Calculated properties

Q: What does DFT-r2SCAN give for glassy In₂O₃-HfO₂-ZnO-SnO₂ (28.4 mol% ZnO, 23.5 mol% In₂O₃ and 12.3 mol% SnO₂, balance HfO₂) (remark: a learned potential made the glass)?
A: The ε_s is 17.180.

Task: estimate the r2SCAN+rVV10 result for Na₂SrCl₄ (space group Cmcm, no. 63).
Answer: elastic shear modulus 15.1 GPa, Young's modulus of elasticity 38.6 GPa, negative ratio of transverse to axial strain 0.28, ρ 2.70 g/cm^3, K 28.6 GPa and A_U 0.43

Q: What does r2SCAN with HSE06 band edges give for a magnesium atom occupying a scandium lattice site (Mg_Sc) in ScTaO₄ (space group Pnc2, no. 30) (remark: further charges may be stable)?
A: The charge-state transition level (0/+1) referenced to the VBM is 0.78 eV, the charge-state transition level (0/+1) under the CBM is 4.46 eV, the charge-state transition level (-1/0) referenced to the VBM is 0.97 eV and the charge-state transition level (-1/0) under the CBM is 4.27 eV.

Task: estimate the DFT-r2SCAN result for GaCrRhO6 (space group P42nm).
Answer: bulk resistivity times mean free path along the axis where the product is largest 57.1 ×10⁻¹⁶ Ω m² and spin polarisation of the current 100 %

Task: estimate the r2SCAN+rVV10 result for Cs₂PuO₂Cl₄ (space group C2/m, no. 12).
Answer: √⟨u_a²⟩ of Cs at 298 K 0.153 Å, rms displacement of Cs along the b axis at 298 K 0.180 Å, rms vibrational amplitude of cesium in the c direction at 298 K 0.162 Å, √⟨u_a²⟩ of Pu at 298 K 0.134 Å, rms displacement of Pu along the b axis at 298 K 0.140 Å and rms vibrational amplitude of plutonium in the c direction at 298 K 0.139 Å

Task: estimate the r2SCAN+U result for K₂NaNiF₆ (space group I4/mmm, no. 139).
Answer: opposite-spin valence band edge below the VBM 0.94 eV and spin splitting between the conduction band edges 1.43 eV

Task: estimate the DFT-HSE06 result for As in place of Si at the interface of HfSi2(010) on Si(001) (1.69×10¹⁴ per cm²) (remark: the contact is strongly strained; an idealized interface; the same calculation in r2SCAN failed its lab check).
Answer: segregation energy relative to bulk silicon -0.80 eV, energy of segregation to the interface from within HfSi₂ 0.00 eV and relative solute energy in bulk HfSi₂ (solute in bulk Si taken as zero) -0.81 eV

Task: estimate the DFT-HSE06 result for Br on S's site in RuSbS (space group P21/c).
Answer: charge-state transition level (0/+1) referenced to the VBM 0.81 eV, charge-state transition level (0/+1) under the CBM 0.73 eV, charge-state transition level (-1/0) referenced to the VBM 1.06 eV and charge-state transition level (-1/0) under the CBM 0.48 eV

Q: What does DFT-r2SCAN give for BiRh(SeO₃)₃ (space group P2₁2₁2₁, no. 19)?
A: The ΔE(VB1–VB2) is 0.00 eV.

Q: What does PBEsol+SOC give for Cd₂PdCuP₂ (space group P6̄m2, no. 187)?
A: The density of states N(E) averaged over approximately E_F ± 0.2 eV is 0.401 states/eV per atom.

Task: estimate the r2SCAN+rVV10 result for BaGeSe₂ (space group Pmc2₁, no. 26).
Answer: hole eff. mass (a direction) 0.44 m0, hole effective mass along [001] 1.1 m0 and hole mass along the b-axis 1.7 m0

Q: What does r2SCAN+D3(BJ) give for an atomically thin sheet of NaCN₄H₃O (space group Pmma, no. 51) (2 ML)?
A: The surface electron affinity is 1.93 eV.

Task: estimate the EAM (force field) result for Pd₄NiPt₄ (space group I4/mmm, no. 139).
Answer: c44 92.61 GPa, max. Γ phonon freq. (computed cell) 196.4 1/cm, mixing energy relative to Pd₄Ni₅ and Pd₄Pt₅ in the I4/mmm structure -30.86 meV per atom, Voigt-Reuss-Hill Poisson ratio ν_VRH 0.381, v_L (polycrystal) 4.658 km s⁻¹ and isotropic aggregate V_S 2.041 km s⁻¹

Q: What does r2SCAN+rVV10 give for glassy ZnO-GeO₂-WO₃ (30 mol% GeO₂ and 16 mol% WO₃, balance ZnO) (remark: a learned potential made the glass)?
A: The mass density is 5.44 g/cm^3.

Task: estimate the DFT-r2SCAN result for Sc₃S₂ (space group R3̄m, no. 166).
Answer: elastic shear modulus 48.4 GPa, Young's modulus of elasticity 123 GPa, negative ratio of transverse to axial strain 0.27, ρ 3.38 g/cm^3, K 88.5 GPa and A_U 1.1

Q: What does PBEsol with the coupling to phonons give for Pb₂La₄Cl₃ (space group P3̄m1, no. 164)?
A: The Sommerfeld constant γ is 10.61 mJ/(mol K²).

Q: What does r2SCAN+rVV10 give for C16H18N2 (space group P-1)?
A: The electron effective mass m* is 3.20 m0.

Task: estimate the r2SCAN+SOC result for hole-type charge carriers in CuPSe (space group Pnma, no. 62) (remark: The undoped crystal's own electrons and holes change the coefficient by 10 μV/K or more up to 10²¹ per cm³ at 300 K, up to 10²¹ at 600 K and up to 10²¹ at 900 K, and the second set's often at heavier doping and lower temperature too. Those values, of which some even have their sign reversed, hang on the overlap, and on giving electrons and holes the same relaxation time. r2SCAN can close a real gap).
Answer: thermopower at 300 K for a doping level of 1e+18 cm⁻³ -19 uV/K, thermopower at 300 K for a doping level of 1e+19 cm⁻³ -19 uV/K, thermopower at 300 K for a doping level of 1e+20 cm⁻³ -16 uV/K and thermopower at 300 K for a doping level of 1e+21 cm⁻³ 23 uV/K

Task: estimate the DFT-r2SCAN result for BaPa₂O₆ (space group P3̄m1, no. 164).
Answer: energy above the hull (EAH) 0.0 meV per atom, cohesive energy 7.33 eV atom⁻¹, ρ 8.64 g/cm^3 and heat of formation with spin-orbit effects included -3.810 eV atom⁻¹

Q: What does DD-r2SCANH with spin-orbit coupling give for Ag₄O(SeO₄) (space group I4̄, no. 82)?
A: The computed band gap is 1.64 eV.

Task: estimate the r2SCAN+rVV10 shifted to the HSE06 gap result for Ir2S2BrCl (space group Pmm2).
Answer: computed excess of the optical onset over the energy gap 0.02 eV and η_max of an ideal 0.5 μm thick solar cell (direct transitions only) 32.8 %

Task: estimate the DFT-r2SCAN result for Ba₆In₂O (space group Fm3̄m, no. 225).
Answer: plasma frequency 2.01 eV, rms Fermi velocity ⟨v_F²⟩^(1/2) 2.36 ×10⁵ m/s, ρ_0λ product 30.8 ×10⁻¹⁶ Ω m² and spin polarisation of the current 37 %

Q: What does r2SCAN+SOC give for NbIrGe (space group Pnma, no. 62) (remark: The undoped crystal's own electrons and holes change the coefficient by 10 μV/K or more up to 10²¹ per cm³ at 300 K, up to 10²¹ at 600 K and up to 10²¹ at 900 K, and the second set's often at heavier doping and lower temperature too. Those values, of which some even have their sign reversed, hang on the overlap, and on giving electrons and holes the same relaxation time)?
A: The undoped electrical conductivity over relaxation time at 300 K is 56 ×10¹⁸ per Ω m s, the undoped electrical conductivity over relaxation time at 600 K is 57 ×10¹⁸ per Ω m s and the undoped electrical conductivity over relaxation time at 900 K is 59 ×10¹⁸ per Ω m s.

Q: What does r2SCAN+rVV10 give for UBr₄F (space group I4/m, no. 87)?
A: The average Bader volume of U is 18.1 Å³, the average Bader volume of Br is 39.4 Å³ and the average Bader volume of F is 15.9 Å³.